We ran r²SCAN on orthorhombic Hf3Ga3Al2 in #63 and found that its volume is 17.5 Å3/atom.